First-principles data

r²SCAN+rVV10 gives BaLaAgTe2S in Cmcm a bulk modulus of 45 GPa.